First-principles data

1. LaHPo (space group P-6m2), Po vacancy: r2SCAN with HSE06 band edges (remark: further charges may be stable) (2+/+) charge transition level above the VBM 1.02 eV, (2+/+) charge transition level below the CBM 1.21 eV, (+/0) charge transition level above the VBM 1.79 eV, (+/0) charge transition level below the CBM 0.44 eV
2. SrThBr6 (space group #51), Li_Sr center: r2SCAN+rVV10 with HSE06 band edges (remark: further charges may be stable) (0/-) charge transition level above the VBM 1.19 eV, (0/-) charge transition level below the CBM 2.62 eV
3. BaSr3F8 (space group Pm-3m), K on Ba's site: r2SCAN with HSE06 band edges (remark: further charges may be stable) (0/-) charge transition level above the VBM 2.41 eV, (0/-) charge transition level below the CBM 6.21 eV
4. La3InO6 (space group #36), V_In center: r2SCAN with HSE06 band edges (remark: further charges may be stable) (-/3-) charge transition level above the VBM 1.67 eV, (-/3-) charge transition level below the CBM 2.61 eV
5. orthorhombic MgSiN2 (space group #33), V_Si center: hybrid DFT (HSE06) (3-/4-) charge transition level above the VBM 4.24 eV, (3-/4-) charge transition level below the CBM 1.29 eV
6. Ba2TiSi2O8 (space group #100), V_O center, crystallographic site 2a located at 0, 0, 0.78: DD-RSH-CAM (remark: further charges may be stable) (2+/+) charge transition level above the VBM 4.43 eV, (+/0) charge transition level above the VBM 6.62 eV
7. BaSnF6 (space group #148), Ni_Sn center: DD-RSH-CAM (2-/4-) charge transition level above the VBM 10.17 eV, (2-/4-) charge transition level below the CBM 1.62 eV
8. CaGeSiO5 (space group C2/c), O vacancy, site 8f at 0.19 0.43 0.91: DD-RSH-CAM (2+/0) charge transition level above the VBM 5.19 eV, (2+/0) charge transition level below the CBM 2.49 eV, (0/-) charge transition level above the VBM 6.83 eV, (0/-) charge transition level below the CBM 0.86 eV, (-/2-) charge transition level above the VBM 7.07 eV, (-/2-) charge transition level below the CBM 0.61 eV
9. Er2MgSe4 spinel, Se_i center: r2SCAN+rVV10 with HSE06 band edges (remark: 4f levels left out) (2+/+) charge transition level above the VBM 0.01 eV, (2+/+) charge transition level below the CBM 2.18 eV, (+/0) charge transition level above the VBM 0.43 eV, (+/0) charge transition level below the CBM 1.76 eV
10. Sr2P2S6 (space group P21/c), F on S's site, site 4e at 0.09 0.2 0.94: hybrid DFT (HSE06) (+/-) charge transition level above the VBM 2.00 eV, (+/-) charge transition level below the CBM 2.27 eV
11. chalcopyrite Ga2AsP, Mg_Ga center: hybrid DFT (HSE06) (0/-) charge transition level above the VBM 0.04 eV, (0/-) charge transition level below the CBM 2.02 eV
12. Sr(OH)2 (space group #62), F_O center, Wyckoff site 4c, atomic coordinates 0.39, 0.25, 0.35: r2SCAN with HSE06 band edges (+/-) charge transition level above the VBM 4.10 eV, (+/-) charge transition level below the CBM 1.82 eV